[r2SCAN shifted to the HSE06 gap] Rb3PuO4(OH)2·H2O [P21/c]: lowest photon energy with direct absorption coefficient α_dir ≥ 1 μm⁻¹ = 4.11 eV, theoretical absorption onset energy minus bandgap = 0.38 eV, lowest photon energy with direct absorption coefficient α_dir ≥ 10 μm⁻¹ = 4.22 eV, direct contribution to the absorption coefficient at 589 nm = 0.00 per μm, ideal PCE at 0.5 μm absorber thickness (direct transitions only) = 0.0 %
[r²SCAN] Ru6ZnAl5 [Immm], Mössbauer hyperfine parameters of 99Ru: site-averaged isomer shift δIS (rel. to Ru metal) = -0.40 mm/s
[r²SCAN] NaCaVO4 [Cmcm]: convex hull distance ΔE_hull = 13 meV atom⁻¹, crystal binding energy relative to isolated atoms = 5.59 eV/atom, theoretical density = 3.05 g cm⁻³
[r2SCAN + spin-orbit coupling] Ru2SeS3 [P21] (remark: The undoped crystal's own electrons and holes change the coefficient by 10 μV/K or more up to 10¹⁸ per cm³ at 600 K and up to 10²⁰ at 900 K, and the second set's often at heavier doping and lower temperature too. Those values, of which some even have their sign reversed, hang on the gap, and on giving electrons and holes the same relaxation time. r2SCAN usually makes a gap too narrow. HSE06 gives these bands a gap of 1.45 eV): intrinsic S at 600 K = -436 μV K⁻¹, intrinsic S at 900 K = -296 μV K⁻¹
[r2SCAN+rVV10] BaIn3Bi [I4mm]: g(EF) = 0.37 per eV per atom
[rev-vdW-DF2] Ca11Bi2O11 [Pmna]: mean atomic volume = 15.7 Å³/atom
[r2SCAN+U] Li2GeVO5 [P4/nmm]: electron effective mass m* = 3.50 m0
[r2SCAN + spin-orbit coupling] NaLuS2 [R-3m], electrons in the conduction band: thermoelectric power at 900 K and a carrier density of 1e+18 cm⁻³ = -681 μV K⁻¹, thermoelectric power at 900 K and a carrier density of 1e+19 cm⁻³ = -483 μV K⁻¹, thermoelectric power at 900 K and a carrier density of 1e+20 cm⁻³ = -288 μV K⁻¹, thermoelectric power at 900 K and a carrier density of 1e+21 cm⁻³ = -120 μV K⁻¹
[LDA] Ti4AuGaC2 [P-6m2], neutral vacancy on the titanium sublattice (site 2 of 2), 32-site supercell, all Δμ = 0 relative to the elemental phases (remark: doubtful: it includes the strain energy of another functional's geometry): defect formation enthalpy ΔHf = 4.82 eV
[r2SCAN shifted to the HSE06 gap] ScTaO4 [P21/c]: n∞ = 2.12, high-frequency dielectric constant = 4.48, index of refraction at 589 nm = 2.17, Δn (long-wavelength limit) = 0.126, birefringence (λ = 589 nm) = 0.133, constringence = 30
[r2SCAN+U+rVV10] TlSrMnI5 [C2/c]: Mn-projected spin moment magnitude from a calculation with spin-orbit coupling = 4.52 μB
[G0W0@HSE06] CsCu2I3 [Cmcm]: minimum direct G0W0 band gap (HSE06 starting point) = 3.57 eV, Eg^dir − Eg (HSE06+G0W0) = 0.00 eV